Simulation summary

When LaCaNi4In2 (P-6m2) is calculated with GGA-PBEsol, the unit cell volume is 153.7 Å³ and the number of atoms in the cell is 8.
We ran DFT-LDA on Nb5Ag (P4/mmm) and found that its volume of the conventional unit cell (Z = 1) is 102.6 Å³.
When VCr (Imma) is calculated with r2SCAN meta-GGA, the conventional cell volume is 97.26 Å³, the number of formula units Z is 4 and the volume per atom is 12.16 Å³.
When CoPt3Sn4 (R3m) is calculated with GGA-PBEsol, the volume of the unit cell (hexagonal axes) is 436.0 Å³ and the number of formula units Z is 3.